TaS4 [C2/c], holes | r2SCAN+SOC (remark: The undoped crystal's own electrons and holes change the coefficient by 10 μV/K or more up to 10¹⁸ per cm³ at 600 K and up to 10¹⁹ at 900 K, and the second set's often at heavier doping and lower temperature too. Those values hang on the gap, and on giving electrons and holes the same relaxation time. r2SCAN usually makes a gap too narrow. HSE06 gives these bands a gap of 1.29 eV) | maximum PF/τ at 300 K: 20 ×10¹⁰ W/(m K² s) | maximum PF/τ at 600 K: 39 ×10¹⁰ W/(m K² s) | maximum PF/τ at 900 K: 49 ×10¹⁰ W/(m K² s)
orthorhombic CaP2SrZn [Cmc21], hole-type charge carriers | HSE06+SOC | maximum PF/τ at 300 K: 4.4 ×10¹⁰ W/(m K² s) | maximum PF/τ at 600 K: 12 ×10¹⁰ W/(m K² s) | maximum PF/τ at 900 K: 23 ×10¹⁰ W/(m K² s)
orthorhombic lithium peroxide [Immm], free carriers (electrons) | HSE06+SOC | maximum PF/τ at 300 K: 20 ×10¹⁰ W/(m K² s) | maximum PF/τ at 600 K: 56 ×10¹⁰ W/(m K² s) | maximum PF/τ at 900 K: 92 ×10¹⁰ W/(m K² s)
Ba4Zr3O10 [I4/mmm], electrons | HSE06+SOC | maximum PF/τ at 300 K: 6.1 ×10¹⁰ W/(m K² s) | maximum PF/τ at 600 K: 19 ×10¹⁰ W/(m K² s) | maximum PF/τ at 900 K: 37 ×10¹⁰ W/(m K² s)
trigonal CDy2N2O2 [P-3m1], free carriers (electrons) | DFT-HSE06 | peak relaxation-time-normalized power factor at 600 K with S at least 100 μV K⁻¹ in absolute value: 11 ×10¹⁰ W/(m K² s)
monoclinic F7GeSc [P21/m], hole-type charge carriers | r2SCAN+SOC (remark: The holes are so heavy that they may hop rather than move in bands, which the calculation assumes) | maximum PF/τ at 300 K: 7.1 ×10¹⁰ W/(m K² s) | maximum PF/τ at 600 K: 14 ×10¹⁰ W/(m K² s) | maximum PF/τ at 900 K: 16 ×10¹⁰ W/(m K² s)
monoclinic O8Sr2Zr3 [C2/m], free carriers (electrons) | HSE06+SOC | maximum PF/τ at 300 K: 5.9 ×10¹⁰ W/(m K² s) | maximum PF/τ at 600 K: 18 ×10¹⁰ W/(m K² s) | maximum PF/τ at 900 K: 33 ×10¹⁰ W/(m K² s)
orthorhombic barium metaniobate [C2221], free carriers (electrons) | HSE06+SOC | maximum PF/τ at 300 K: 24 ×10¹⁰ W/(m K² s) | maximum PF/τ at 600 K: 37 ×10¹⁰ W/(m K² s) | maximum PF/τ at 900 K: 45 ×10¹⁰ W/(m K² s)
Hg3CdSe4 [Pmn21], electrons | r2SCAN+SOC (remark: The undoped crystal's own electrons and holes change the coefficient by 10 μV/K or more up to 10¹⁸ per cm³ at 300 K, up to 10¹⁸ at 600 K and up to 10¹⁹ at 900 K, and the second set's often at heavier doping and lower temperature too. Those values hang on the gap, and on giving electrons and holes the same relaxation time. r2SCAN can close a real gap. HSE06 gives these bands a gap of 0.21 eV) | maximum PF/τ at 300 K: 0.64 ×10¹⁰ W/(m K² s) | maximum PF/τ at 600 K: 2.0 ×10¹⁰ W/(m K² s) | maximum PF/τ at 900 K: 4.0 ×10¹⁰ W/(m K² s)
CaTi5O11 [Pnma], electrons | r2SCAN+SOC | maximum PF/τ at 300 K: 9.1 ×10¹⁰ W/(m K² s) | maximum PF/τ at 600 K: 14 ×10¹⁰ W/(m K² s) | maximum PF/τ at 900 K: 16 ×10¹⁰ W/(m K² s)
orthorhombic CaCl2·2H2O [Pbcn], hole-type charge carriers | r2SCAN+SOC | maximum PF/τ at 300 K: 26 ×10¹⁰ W/(m K² s) | maximum PF/τ at 600 K: 30 ×10¹⁰ W/(m K² s) | maximum PF/τ at 900 K: 26 ×10¹⁰ W/(m K² s)
PdSe2O5 [C2/c], electrons | HSE06+SOC | maximum PF/τ at 300 K: 10 ×10¹⁰ W/(m K² s) | maximum PF/τ at 600 K: 19 ×10¹⁰ W/(m K² s) | maximum PF/τ at 900 K: 23 ×10¹⁰ W/(m K² s)